PET-OMat-S (machine-learned potential) predicts that VNbC₂ (P6̄m2, No. 187) has a conventional cell volume of 40.77 Å³ and a number of atoms in the cell of 4.
OFR2 predicts that LaPt₂Ag₃ (P6/mmm, No. 191) has a conventional cell volume (6 atoms) of 116.5 Å³.
MACE-MPA-0 (machine-learned potential) gives NbTi₃O₈ (P2/m, No. 10) a conventional cell volume (12 atoms) of 133.6 Å³.
OFR2 gives Al₂GaP₂As (I4mm, No. 107) a conventional cell volume of 203.2 Å³ and a number of atoms in the cell of 12.
SevenNet-0 (machine-learned potential) predicts that B2 TiRu has a conventional cell volume of 29.38 Å³, a number of atoms in the cell of 2 and a volume per atom of 14.69 Å³.
PBEsol predicts that Nb₁₂InAl₃ (Pmmm, No. 47) has a conventional cell volume of 276.4 Å³ and a number of atoms in the cell of 16.
r2SCAN predicts that PtBe₄Al (R3̄m, No. 166) has a conventional cell volume (hexagonal axes, Z = 6) of 357.1 Å³.
PET-OMat-S (machine-learned potential) gives CdZn₃O₄ (Cm, No. 8) a conventional cell volume of 430.6 Å³ and a number of atoms in the cell of 32.
PBE predicts that Mn₂RhCoAs₂ (Pm, No. 6) has a conventional cell volume (18 atoms) of 249.7 Å³ and a volume per atom of 13.87 Å³.
r2SCAN predicts that In₅N₂As₃ (R3m, No. 160) has a conventional cell volume (hexagonal axes) of 686.8 Å³ and a number of atoms in the cell of 30.
r2SCAN predicts that TiAl (P-6m2) has a conventional cell volume of 33.01 Å³ and a number of atoms in the cell of 2.
r2SCAN predicts that TaNb₃VN₅ (R3m, No. 160) has a conventional cell volume (hexagonal axes, 30 atoms) of 310.3 Å³.
WC gives HfZrCo₄ (F4̄3m, No. 216) a conventional cell volume (24 atoms) of 315.7 Å³.
r²SCAN+rVV10 predicts that Ra2PoBr2 (P-3m1) has a conventional cell volume of 219.5 Å³ and a number of atoms in the cell of 5.
PBEsol predicts that Fe₂Ni₉Pb (P4/mmm, No. 123) has a conventional cell volume (12 atoms) of 137.7 Å³ and a volume per atom of 11.48 Å³.
r²SCAN+rVV10 predicts that Ca2Ru2O7 (Fd-3m) has a conventional cell volume (88 atoms) of 1051 Å³.